Computed values

r2SCAN+U run on CaAg2CoF6 (space group P21/c) finished: electric field gradient V_zz at Ag = -3.21 ×10²¹ V/m², EFG asymmetry parameter η at the Ag site = 0.71, electric field gradient V_zz at Ca = 0.81 ×10²¹ V/m², EFG asymmetry parameter η at the Ca site = 0.07, abs(C_Q) for Ca = 0.799 MHz, highest Ca NQR frequency = 0.171 MHz
DFT-r2SCAN run on Sr6CaZr(BO3)6 (space group R-3) finished: hull distance = 0.0 meV/atom, cohesive energy of the solid = 6.47 eV/atom, density = 4.11 g/cm3